{"formula": "monoclinic Ni₂MnSe₃", "sg": "P2₁/m", "xc": "r2SCAN+rVV10", "exfoliation energy [meV/Å²]": 24.1, "exfoliation energy [meV/atom]": 76, "layer states at Fermi level [per eV per atom]": 0.58, "layer work function [eV]": 5.11, "layer net moment [μB per formula unit]": 1.43}
{"formula": "tetragonal TiAu₂", "sg": "I4/mmm", "xc": "DFT (r2SCAN)", "elongation of the equilibrium shape": 1.23, "flatness of the equilibrium shape": 1, "share of the equilibrium shape on its main form of face [%]": 30, "mean surface energy of the equilibrium shape [J/m²]": 1.56, "formation energy of a 5 nm particle [eV per atom]": -0.275, "sphericity of the equilibrium shape": 0.94}
{"formula": "zircon (ZrSiO₄)", "xc": "G0W0 from r2SCAN (with r2SCAN's spin-orbit coupling added)", "theoretical excess of the least direct gap over the band gap by G0W0 with spin-orbit coupling [eV]": 0.29}
{"formula": "tetragonal Rh₄Pt₄In", "sg": "I4/mmm", "xc": "DFT (r2SCAN)", "magnetisation [T]": 0.079, "spin polarisation at Fermi level [%]": -13}
{"formula": "cubic TiMnRhSn", "sg": "F4̄3m", "xc": "vdW-DF3-opt1", "lowest optical phonon at the zone centre (negative if imaginary) [cm⁻¹]": 210.3}
{"formula": "NbMo3Co3", "sg": "P-6m2", "case": "-2.25% uniaxial strain along [11-20], other dimensions held", "xc": "PET-OMat-S (machine-learned potential)", "energy relative to the unstrained cell [meV/atom]": 8.797, "uniaxial stress, positive in tension [GPa]": -9.478}
{"formula": "rhombohedral MnGe(SO₄)₃", "sg": "R3c", "xc": "r2SCAN+U", "elastic constant (C11) [GPa]": 90.6, "elastic constant (C12) [GPa]": 28.6, "elastic constant (C13) [GPa]": 80.1, "elastic constant (C33) [GPa]": 166, "elastic constant (C44) [GPa]": 55.2, "elastic constant (C14) [GPa]": -17.5}
{"formula": "CuMoO₄-III", "sg": "P1̄", "case": "(001) slab, top layer O, then O and Mo", "xc": "DFT (r2SCAN)", "moment within spheres of topmost atoms (Cu) [μB]": 0.65}
{"formula": "tetragonal Ti₅Ru₄Al", "sg": "P4/mmm", "case": "(110) slab, 4.3 Å slab", "xc": "DFT (r2SCAN)", "theoretical band gap [eV]": 0.00}
{"formula": "orthorhombic SrPtAl₃", "sg": "Pnma", "xc": "DFT (r2SCAN)", "wavelength (dip in reflectance) [nm]": 440, "reflectance (dip in reflectance) [%]": 47}
{"formula": "monoclinic SnGe₅Te₆", "sg": "Pm", "case": "V_{Ge}⁰ (site 3 of 3), 24-atom supercell, referenced to the pure elements", "xc": "hybrid DFT (HSE06)", "remark": "doubtful: it includes the strain energy of another functional's geometry", "formation energy [eV]": 0.62}
{"formula": "W2Mo3", "sg": "R-3m", "xc": "MS1", "theoretical band gap [eV]": 0.00}
{"formula": "tetragonal La₂NHTe", "sg": "I4̄m2", "case": "300 K", "xc": "DFT (r2SCAN)", "cubic forces at classical thermal displacements percent of harmonic": 16, "four phonon percent of heat carrying phonons scattering": 9, "tunnelling percent of conductivity": 1}
{"formula": "Li2ReBr4Cl2", "sg": "P-1", "xc": "optB86b-vdW", "remark": "not the ground state; doubtful: it includes the strain energy of another functional's geometry", "energy of mixing from Li2ReCl6 and Li2ReBr6 in the R-3 structure [meV/atom]": 3.635}
{"formula": "TaNb2VSe8", "sg": "R3m", "xc": "r2SCAN+rVV10", "states at Fermi level with spin-orbit coupling [per eV per atom]": 0.36}
{"formula": "tetragonal PtTh₃H₄O₄", "sg": "P4/mmm", "xc": "DFT (r2SCAN)", "formation energy [eV/atom]": -2.30}
{"formula": "monoclinic Sr₂Mg₂Sb₃", "sg": "C2/m", "xc": "r2SCAN+rVV10", "elastic constant (C11) [GPa]": 76.7, "elastic constant (C12) [GPa]": 19.1, "elastic constant (C13) [GPa]": 19.8, "elastic constant (C22) [GPa]": 80.7, "elastic constant (C23) [GPa]": 28.5, "elastic constant (C33) [GPa]": 71.2}
{"formula": "Zr2O", "sg": "P-3m1", "xc": "r2SCAN+rVV10", "volume [Å³/atom]": 16.0}
{"formula": "kesterite-type Cu₂MgSnSe₄", "xc": "HSE06 + spin-orbit coupling", "undoped Seebeck coefficient (600 K) [μV/K]": -534, "undoped Seebeck coefficient (900 K) [μV/K]": -336}
{"formula": "sinoite (Si₂N₂O)", "case": "Hᵢ-C_{N} associate", "xc": "hybrid DFT (HSE06)", "remark": "C_N–H_i(-2) is lower with its parts further apart", "binding energy (positive if they attract) (Fermi level at the conduction band's bottom) [eV]": -0.61}
{"formula": "P4/mmm TiAlN2(001) [rock salt (100)] on R-3m LiCoO2(10-14)", "xc": "r2SCAN+rVV10", "remark": "this method failed a lab check: work of separation", "work of separation [J/m²]": 3.79}
{"formula": "half-Heusler ZrCoSb", "xc": "DFT (r2SCAN)", "lattice thermal conductivity in its best direction at 300 K by the Boltzmann equation in r2SCAN [W/(m K)]": 25.85}
{"formula": "tetragonal KNaAmTaO₅", "sg": "P4/nmm", "xc": "r2SCAN shifted to the HSE06 gap", "onset of direct absorption at 1 per μm [eV]": 3.76, "theoretical onset above band gap [eV]": 0.11, "onset of direct absorption at 10 per μm [eV]": 5.99, "direct absorption at 589 nm [per μm]": 0.00, "efficiency of an ideal solar cell 0.5 μm thick by direct absorption [%]": 0.3}
{"formula": "tetragonal Cs₂PtI₂Cl₄", "sg": "I4/mmm", "xc": "r2SCAN+rVV10", "field gradient Vzz (Cs) [×10²¹ V/m²]": 3.87, "field gradient's asymmetry (Cs)": 0.00, "quadrupole coupling size (Cs) [MHz]": 0.321, "highest NQR line (Cs) [MHz]": 0.069, "field gradient Vzz (I) [×10²¹ V/m²]": 116, "field gradient's asymmetry (I)": 0.00}